Calculated properties

crystal & space group & method & result \\
\hline
Fr3Mn2Cl8 & C2/m, no. 12 & r2SCAN+U+rVV10 & orbital-resolved DOS at E_F for Mn 3d (eV⁻¹ per Mn atom) 1.01; orbital-resolved DOS at E_F for Cl 3p (eV⁻¹ per Cl atom) 0.47 \\
Cr2Rh2N & R-3m, no. 166 & r2SCAN & orbital-resolved DOS at E_F for Cr 3d (eV⁻¹ per Cr atom) 0.69; orbital-resolved DOS at E_F for Rh 4d (eV⁻¹ per Rh atom) 0.91; orbital-resolved DOS at E_F for N 2p (eV⁻¹ per N atom) 0.12 \\
CaCo4Sb12 & Im-3 & r2SCAN & orbital-resolved DOS at E_F for Ca 3d (eV⁻¹ per Ca atom) 0.22; orbital-resolved DOS at E_F for Co 3d (eV⁻¹ per Co atom) 0.60; orbital-resolved DOS at E_F for Sb 5s (eV⁻¹ per Sb atom) 0.075; orbital-resolved DOS at E_F for Sb 5p (eV⁻¹ per Sb atom) 0.22 \\
MgPd & P4/mmm, no. 123 & r2SCAN & orbital-resolved DOS at E_F for Pd 4d (eV⁻¹ per Pd atom) 0.16 \\
CaPd4ZnSb2 & R-3m, no. 166 & r2SCAN & orbital-resolved DOS at E_F for Ca 3d (eV⁻¹ per Ca atom) 0.29; orbital-resolved DOS at E_F for Pd 4d (eV⁻¹ per Pd atom) 0.32; orbital-resolved DOS at E_F for Zn 3d (eV⁻¹ per Zn atom) 0.008; orbital-resolved DOS at E_F for Sb 5s (eV⁻¹ per Sb atom) 0.049; orbital-resolved DOS at E_F for Sb 5p (eV⁻¹ per Sb atom) 0.70 \\
ScZrFe4 & F-43m, no. 216 & r2SCAN & orbital-resolved DOS at E_F for Sc 3d (eV⁻¹ per Sc atom) 0.19; orbital-resolved DOS at E_F for Zr 4d (eV⁻¹ per Zr atom) 0.24; orbital-resolved DOS at E_F for Fe 3d (eV⁻¹ per Fe atom) 0.30 \\
La4YCu5 & P4/mmm, no. 123 & r2SCAN & orbital-resolved DOS at E_F for La 5d (eV⁻¹ per La atom) 0.92; orbital-resolved DOS at E_F for La 4f (eV⁻¹ per La atom) 0.12; orbital-resolved DOS at E_F for Y 4d (eV⁻¹ per Y atom) 0.77; orbital-resolved DOS at E_F for Cu 3d (eV⁻¹ per Cu atom) 0.11 \\
Sr5Tl3 & I4/mcm, no. 140 & r2SCAN & orbital-resolved DOS at E_F for Sr 4d (eV⁻¹ per Sr atom) 0.42; orbital-resolved DOS at E_F for Tl 6s (eV⁻¹ per Tl atom) 0.009; orbital-resolved DOS at E_F for Tl 6p (eV⁻¹ per Tl atom) 0.82 \\